Computed values

| formula | functional | work of separation [J/m^2] | minimum distance across the interface d_min [angstrom] | ΔΦ (film relative to the substrate) [eV] |
|---|---|---|---|---|
| hexagonal chromium aluminum carbide (10-10) with a hexagonal magnesium diboride (10-11) overlayer | r²SCAN+rVV10 | 1.91 | 1.99 | -0.81 |